Calculated properties

1. V2NaO4 (C2/c, #15): revTPSS formation energy from the elements -2.28 eV per atom
2. IrCo2CuGa4 (R-3m): MACE-MPA-0 (machine-learned potential) C44 26.93 GPa, ν (Hill average) 0.411, polycrystalline longitudinal elastic wave velocity v_l 4.456 km/s, v_t (polycrystal) 1.728 km/s, Debye temperature (elastic) 248.2 K
3. Sn2NiFeNb2 (I-42d, #122): r²SCAN specific heat at constant volume at 298 K 0.257 J g⁻¹ K⁻¹
4. amorphous In71W16Zn13 oxide: r²SCAN+rVV10 (remark: a learned potential made the glass) high-frequency dielectric constant ε_∞ 4.44, total static dielectric constant 18.8
5. Zn5Au5La2 (Pmmm, #47): r²SCAN reflectivity (450 nm) 50 %, reflectivity (550 nm) 66 %, reflectivity (633 nm) 67 %, reflectivity (650 nm) 67 %
6. zinc-blende HgSe (F-43m, #216): r²SCAN+rVV10 CIE L* 65, CIELAB red-green coordinate a* -5, CIELAB yellow-blue coordinate b* 3, chroma in the CIE L*a*b* colour space 6
7. Zr3Se (Cmcm): r²SCAN formation energy from the elements -0.81 eV per atom
8. Nb3Ru4Zn (I4/mmm): r²SCAN Nb 4d PDOS per atom integrated over occupied states 4.0, normalized first moment of the occupied Nb 4d projected density of states about E_F -3.56 eV, Ru 4d PDOS per atom integrated over occupied states 7.3, normalized first moment of the occupied Ru 4d projected density of states about E_F -3.31 eV, Zn 3d PDOS per atom integrated over occupied states 10, normalized first moment of the occupied Zn 3d projected density of states about E_F -7.48 eV
9. Cd2Ba2Sb3 (C2/m, #12): r²SCAN+rVV10 elastic modulus c44 31.6 GPa, elastic modulus c55 26.0 GPa, elastic modulus c66 18.9 GPa, elastic modulus c15 -7.8 GPa, elastic modulus c25 2.7 GPa, elastic modulus c35 -3.4 GPa
10. In2HgTe2 (P21/m, #11): r²SCAN+rVV10 density of electronic states at ε_F 0.35 per eV per atom
11. scheelite-type CaMoO4 (I41/a), Tb on Ca's site: HSE (remark: further charges may be stable) luminescence band width at 300 K for capture of a hole by the defect with charge 0 0.72 eV
12. ordered CaGa2.5Al1.5 (P-4m2, #115): r²SCAN Ca 3d projected DOS at the Fermi level (states/eV per Ca atom) 0.12, Ga 4s projected DOS at the Fermi level (states/eV per Ga atom) 0.046, Ga 4p projected DOS at the Fermi level (states/eV per Ga atom) 0.14, Al 3p projected DOS at the Fermi level (states/eV per Al atom) 0.15